Q: What does vdW-DF-C09 give for tetragonal FeIr<sub>3</sub> (P4/mmm, No. 123) (+2.25% equibiaxial strain in (001), other strain components zero)?
A: The magnetic moment is 0.00 μB/atom.

Q: What does r²SCAN give for rhombohedral SrCaBr<sub>2</sub> (R-3m, No. 166)?
A: The lowest optical phonon at the zone centre (negative if imaginary) is 40.03 cm⁻¹.

Q: What does r²SCAN with HSE06 band edges give for a native N interstitial (N<sub>i</sub>) in monoclinic Ca<sub>4</sub>GeN<sub>4</sub> (P2<sub>1</sub>/c, No. 14)?
A: The transition level above valence band (+2/+1) is 0.44 eV, the transition level below conduction band (+2/+1) is 2.02 eV, the transition level above valence band (+1/0) is 1.28 eV, the transition level below conduction band (+1/0) is 1.17 eV, the transition level above valence band (0/-1) is 1.68 eV and the transition level below conduction band (0/-1) is 0.77 eV.

Q: What does r²SCAN+rVV10 give for the tetragonal Ta<sub>2</sub>B (001)/cubic Co (100) interface?
A: The work of separation is 5.81 J/m², the shortest distance across is 2.15 Å and the contact potential is 0.88 eV.